First-principles data

Within r2SCAN+rVV10, BaAl2S4 (P4/nbm) (at 300 K) is found to have a median mean free path Λ of thermal energy carriers of 18 nm, a κ-weighted median phonon speed of 2.8 km s⁻¹ and a median lifetime of heat-carrying phonons of 5.9 ps.
Mg₃Ni₅O₈ (R3̄m, #166) (600 K) was studied in r2SCAN+U, where its median mean free path Λ of thermal energy carriers equals 33 nm, its κ-weighted median phonon speed equals 4.3 km s⁻¹ and its median lifetime of heat-carrying phonons equals 8.2 ps.
Within r2SCAN, double perovskite Ba₂ScSbO₆ (300 K) is found to have a median mean free path Λ of thermal energy carriers of 61 nm, a κ-weighted median phonon speed of 3.2 km s⁻¹ and a median lifetime of heat-carrying phonons of 14 ps.
Within r2SCAN+rVV10, SrIn₂P₂ (P6₃/mmc, #194) (600 K) is found to have a median mean free path Λ of thermal energy carriers of 32 nm, a κ-weighted median phonon speed of 2.4 km s⁻¹ and a median lifetime of heat-carrying phonons of 16 ps.
orthorhombic perovskite CuSeO₃ (300 K) was studied in r2SCAN, where its median mean free path Λ of thermal energy carriers equals 25 nm, its κ-weighted median phonon speed equals 2.4 km s⁻¹ and its median lifetime of heat-carrying phonons equals 9.0 ps.
Within r2SCAN, ScNbIr₂Bi₂ (Pmn2₁, #31) (600 K) is found to have a median mean free path Λ of thermal energy carriers of 34 nm, a κ-weighted median phonon speed of 2.1 km s⁻¹ and a median lifetime of heat-carrying phonons of 16 ps.
SrLaAlO₄ (I4mm, #107) (300 K) was studied in r2SCAN, where its median mean free path Λ of thermal energy carriers equals 52 nm, its κ-weighted median phonon speed equals 3.6 km s⁻¹ and its median lifetime of heat-carrying phonons equals 13 ps.
HfZrO4 (P21) (at 600 K) was studied in r2SCAN, where its median mean free path Λ of thermal energy carriers equals 18 nm, its κ-weighted median phonon speed equals 3.2 km s⁻¹ and its median lifetime of heat-carrying phonons equals 4.9 ps.
MgS (R3m) (at 600 K) was studied in r2SCAN, where its median mean free path Λ of thermal energy carriers equals 29 nm, its κ-weighted median phonon speed equals 3.2 km s⁻¹ and its median lifetime of heat-carrying phonons equals 7.8 ps.
InAl₂Sb₃ (Cc, #9) (300 K) was studied in r2SCAN+rVV10, where its median mean free path Λ of thermal energy carriers equals 510 nm, its κ-weighted median phonon speed equals 2.2 km s⁻¹ and its median lifetime of heat-carrying phonons equals 230 ps.
CsNiBr₃ (P6₃/mmc, #194) (300 K) was studied in r2SCAN+U+rVV10, where its median mean free path Λ of thermal energy carriers equals 7.0 nm, its κ-weighted median phonon speed equals 1.5 km s⁻¹ and its median lifetime of heat-carrying phonons equals 4.0 ps.
Within r2SCAN, BaIn₂O₄ (P2₁/m, #11) (600 K) is found to have a median mean free path Λ of thermal energy carriers of 14 nm, a κ-weighted median phonon speed of 2.4 km s⁻¹ and a median lifetime of heat-carrying phonons of 5.2 ps.
CaZnGe₂N₄ (I4̄, #82) (300 K) was studied in r2SCAN, where its median mean free path Λ of thermal energy carriers equals 85 nm, its κ-weighted median phonon speed equals 4.1 km s⁻¹ and its median lifetime of heat-carrying phonons equals 18 ps.
LiDyP₄O₁₂ (C2/c, #15) (600 K) was studied in r2SCAN, where its median mean free path Λ of thermal energy carriers equals 9.8 nm, its κ-weighted median phonon speed equals 3.0 km s⁻¹ and its median lifetime of heat-carrying phonons equals 3.1 ps.
hexagonal CdTe (300 K) was studied in r2SCAN+rVV10, where its median mean free path Λ of thermal energy carriers equals 84 nm, its κ-weighted median phonon speed equals 1.4 km s⁻¹ and its median lifetime of heat-carrying phonons equals 46 ps.
Within r2SCAN+U, LiVPO4 (Cmcm) (at 600 K) is found to have a median mean free path Λ of thermal energy carriers of 16 nm, a κ-weighted median phonon speed of 3.9 km s⁻¹ and a median lifetime of heat-carrying phonons of 3.8 ps.
ZrSeS₂ (P2₁/m, #11) (300 K) was studied in r2SCAN+rVV10, where its median mean free path Λ of thermal energy carriers equals 65 nm, its κ-weighted median phonon speed equals 2.6 km s⁻¹ and its median lifetime of heat-carrying phonons equals 23 ps.
BaMn₂O₄ (P2₁/m, #11) (600 K) was studied in r2SCAN+U, where its median mean free path Λ of thermal energy carriers equals 4.0 nm, its κ-weighted median phonon speed equals 3.0 km s⁻¹ and its median lifetime of heat-carrying phonons equals 1.2 ps.
Within r2SCAN+rVV10, VBSe₃ (R3̄, #148) (300 K) is found to have a median mean free path Λ of thermal energy carriers of 39 nm, a κ-weighted median phonon speed of 2.6 km s⁻¹ and a median lifetime of heat-carrying phonons of 12 ps.
Ba₂RhNbO₆ (Fm3̄m, #225) (600 K) was studied in r2SCAN, where its median mean free path Λ of thermal energy carriers equals 14 nm, its κ-weighted median phonon speed equals 3.1 km s⁻¹ and its median lifetime of heat-carrying phonons equals 4.6 ps.
IrP₂ (P2₁/c, #14) (300 K) was studied in r2SCAN, where its median mean free path Λ of thermal energy carriers equals 300 nm, its κ-weighted median phonon speed equals 3.6 km s⁻¹ and its median lifetime of heat-carrying phonons equals 76 ps.
Hf2ZrPd4Sb4 (I-42m) (at 600 K) was studied in r2SCAN, where its median mean free path Λ of thermal energy carriers equals 43 nm, its κ-weighted median phonon speed equals 2.2 km s⁻¹ and its median lifetime of heat-carrying phonons equals 17 ps.
Within r2SCAN+U, NiCoP₄O₁₂ (C2/c, #15) (600 K) is found to have a median mean free path Λ of thermal energy carriers of 1.8 nm, a κ-weighted median phonon speed of 2.4 km s⁻¹ and a median lifetime of heat-carrying phonons of 0.98 ps.
Within r2SCAN, Ba₂RuO₂Se₂ (C2/m, #12) (600 K) is found to have a median mean free path Λ of thermal energy carriers of 11 nm, a κ-weighted median phonon speed of 2.0 km s⁻¹ and a median lifetime of heat-carrying phonons of 5.5 ps.